DFT results

CuB4O7 (Cmcm); r2SCAN+U, quasi-harmonic to first order; average linear thermal expansion coefficient at 300 K (r2SCAN+U): 4.5 ppm/K; r²SCAN+U average coefficient of linear thermal expansion between 300 and 1000 K: 6.8 ppm/K; mode-averaged Gruneisen parameter ⟨γ⟩ at T = 300 K calculated with r²SCAN+U: 1.03; r2SCAN+U thermal pressure coefficient at 300 K: 2.83 MPa/K; lattice thermal expansion coefficient d(ln a)/dT at T = 300 K (r²SCAN+U): 3.8 ppm/K; αb at 300 K from r2SCAN+U: 6.5 ppm/K